DFT results

Al₅Co₂Ni₂Pt (P4/mmm) | DFT-PBEsol | unit cell volume 120.6 Å³ | number of formula units Z 1 | volume per atom 12.06 Å³